Computed values

## InNi4Lu (F-43m, cubic)
PBE results
density: 10.14 g/cm³
energy above competing phases: -43 meV/atom
cohesive energy: 4.65 eV/atom
states at Fermi level: 0.85 per eV per atom